Q: What does DFT-r2SCAN give for NaLi2Sc3S6 [C2/m, monoclinic]?
A: The number of electrons in occupied 3d states per Sc atom is 1.6, the number of electrons in occupied 3p states per S atom is 5.0 and the S 3p-band center vs. VBM (occupied states) is -2.05 eV.

Q: What does DFT-HSE06 give for SrPtF6 [P-31c, trigonal]?
A: The calculated energy band gap is 4.90 eV.

Task: estimate the DFT-r2SCAN result for SrCu2Sb2 [P4/nmm, tetragonal].
Answer: bulk modulus B 67 GPa

Task: estimate the DFT-r2SCAN result for Y8Pd2Cu [C2/m, monoclinic].
Answer: average Bader charge of Y 1.05 e, average Bader charge of Pd -2.90 e and average Bader charge of Cu -2.60 e

Task: estimate the DFT-r2SCAN result for Nd2SnS5 [Pbam, orthorhombic] (at a temperature of 600 K).
Answer: third- to second-order force ratio F_3/F_2 in percent at classical thermal displacements 24, percentage of the inverse lifetime of heat-carrying phonons due to four-phonon collisions 11 and coherence contribution to lattice thermal conductivity in percent 17

Task: estimate the DFT-r2SCAN result for YScB4 [Pmmm, orthorhombic] (m/n superlattice, m = 1, n = 1).
Answer: formation energy from the elements -0.75 eV per atom

Task: estimate the DFT-r2SCAN result for Sc3Mo [Pnma, orthorhombic].
Answer: bare conduction-electron plasma energy E_p 1.87 eV, lowest of the three principal unscreened plasma energies 1.65 eV, position of the lowest plasmon resonance 10.10 eV, Q_LSP (−ε′/ε″) at 633 nm 0.02, opaque-surface solar absorptance α_sol 39 % and visible transmittance T_vis at a film thickness of 10 nm 16 %

Task: estimate the r²SCAN+rVV10 result for C12H16N4O6S [P21, monoclinic].
Answer: formation energy from the elements -0.36 eV per atom

Task: estimate the DFT-r2SCAN result for Mg3Ag4 [R-3].
Answer: average Bader charge of Mg 1.56 e and average Bader charge of Ag -1.17 e

Task: estimate the r²SCAN+rVV10 result for a-(In2O3)0.449(ZnO)0.362(SiO2)0.188 (remark: a learned potential made the glass).
Answer: ρ 5.98 g/cm^3

Task: estimate the DFT-PBEsol result for RbMg4P2As [P4/mmm, tetragonal] (uniaxial strain ε = +2.4% along [100]).
Answer: minimum optical phonon frequency ω_min at the Γ point (imaginary modes negative) 26.15 1/cm

Task: estimate the DFT-r2SCAN result for ZrVIr [Imma, orthorhombic] (remark: metallic, and in good metals electrons carry most of the heat).
Answer: electronic thermal conductivity κ_e at 300 K estimated using the Wiedemann-Franz law 24 W m⁻¹ K⁻¹, bulk modulus divided by modulus of rigidity 2.62, v_l 5.39 km s⁻¹, shear wave velocity 2.71 km s⁻¹, average acoustic velocity 3.04 km s⁻¹, Debye temp. 356 K and minimum lattice thermal conductivity 0.93 W m⁻¹ K⁻¹

Q: What does r²SCAN+rVV10 give for C10H7O5W [P-1, triclinic]?
A: The V_zz at the W nucleus is 19.9 ×10²¹ V/m² and the EFG asymmetry (W) is 0.80.

Q: What does DFT-r2SCAN give for Ra2LuBiO6 [Fm-3m, cubic]?
A: The shortest Bi–O distance is 2.11 angstrom, the shortest Lu–O distance is 2.20 angstrom and the shortest Ra–O distance is 3.05 angstrom.

Q: What does DFT-HSE06 give for Li2GaAlSe4 [I-42m, tetragonal]?
A: The cell volume per atom is 23.0 Å3/atom.

Task: estimate the DFT-HSE06 result for MoTe2 [P63/mmc].
Answer: calculated monolayer bandgap E_g 1.50 eV

Q: What does DFT-r2SCAN give for TaGa [Pnma, orthorhombic]?
A: The formation energy from the elements is -0.25 eV per atom.

Task: estimate the DFT-r2SCAN result for Na2MgZrS4 [P2/m].
Answer: energy above the convex hull 11 meV per atom, crystal binding energy relative to isolated atoms 4.37 eV per atom and mass density 2.99 g/cm^3

Q: What does OFR2 give for MnZn12 [Im-3, cubic]?
A: The magnetic moment is 0.23 μ_B/atom.

Task: estimate the PET-MAD-S 1.6 (machine-learned potential) result for W3P2N [R32, rhombohedral].
Answer: formation energy from the elements -0.11 eV per atom

Task: estimate the DFT-r2SCAN result for Cs2Al2O(PO4)2 [P-1, triclinic].
Answer: effective hole mass 5° away from the [1−10] direction 6.7 m₀, hole eff. mass (26° from bc-plane normal) 14 m₀ and effective mass of holes at 7° to the ab-plane normal 48 m₀

Q: What does DFT-r2SCAN give for Pd3Ga [I4/mcm, tetragonal]?
A: The stiffness coefficient c11 is 257 GPa, the stiffness coefficient c12 is 107 GPa, the stiffness coefficient c13 is 140 GPa, the stiffness coefficient c33 is 237 GPa, the stiffness coefficient c44 is 48.2 GPa and the stiffness coefficient c66 is 17.9 GPa.

Task: estimate the DFT-HSE06 result for ScAlRh2 [Fm-3m, cubic].
Answer: minimum optical phonon frequency ω_min at the Γ point (imaginary modes negative) 199.3 1/cm

Q: What does r²SCAN+U give for K2MnF5·H2O [P21/m, monoclinic]?
A: The phonon free energy at 50 K is 95 meV per atom, the phonon free energy at 100 K is 92 meV per atom, the phonon free energy at 200 K is 78 meV per atom, the phonon free energy at 298 K is 56 meV per atom, the phonon free energy at 600 K is -47 meV per atom and the phonon free energy at 1000 K is -236 meV per atom.

Task: estimate the DFT-r2SCAN result for La2Ru4IrB4 [Fmmm].
Answer: average Bader volume of La 19.5 Å^3, average Bader volume of Ru 16.0 Å^3, average Bader volume of Ir 19.7 Å^3 and average Bader volume of B 8.9 Å^3

Q: What does RPBE give for the TiMoB2 (001) surface [Amm2, orthorhombic]?
A: The ΔE_O (RPBE) is -1.87 eV, the ΔE_C (RPBE) is -0.19 eV and the RPBE adsorption energy of C relative to that of O is 1.681 eV.

Q: What does DD-RSH-CAM give for an Al antisite on the Cu site in AgCuAl2Se4 [I-42m, tetragonal] (remark: further charges may be stable)?
A: The (0/+2) thermodynamic transition level above the valence band edge is 2.01 eV and the (0/+2) thermodynamic transition level below the conduction band edge is 0.34 eV.

Q: What does DFT-r2SCAN give for NbO(AsO4) [P4/n, tetragonal]?
A: The mass density is 4.67 g/cm^3, the energy relative to competing phases is -49 meV per atom and the crystal binding energy relative to isolated atoms is 5.47 eV per atom.

Task: estimate the r²SCAN+rVV10 with HSE06 band edges result for a S substitutional on P in In3AsP2 [Cc, monoclinic] (under growth conditions most conducive to the defect, on the 4a site at (0.38, 0.42, 0.13)).
Answer: defect formation energy with E_F halfway between the VBM and CBM -0.13 eV

Q: What does DFT-PBE give for Ag6Mo10O33 [P-1, triclinic] (remark: it relaxed far from the starting structure)?
A: The formation energy from the elements is -1.60 eV per atom.

Q: What does DFT-HSE06 give for valence-band holes in Er2NiAs2 [P63/mmc, hexagonal]?
A: The Seebeck coefficient at 300 K and a carrier concentration of 1e+18 cm⁻³ is -10 μV/K, the Seebeck coefficient at 300 K and a carrier concentration of 1e+19 cm⁻³ is -10 μV/K, the Seebeck coefficient at 300 K and a carrier concentration of 1e+20 cm⁻³ is -8 μV/K and the Seebeck coefficient at 300 K and a carrier concentration of 1e+21 cm⁻³ is -2 μV/K.

Task: estimate the r²SCAN+SOC result for Sr3Br5Cl [P2/m, monoclinic].
Answer: r2SCAN E_g w/ SOC 5.06 eV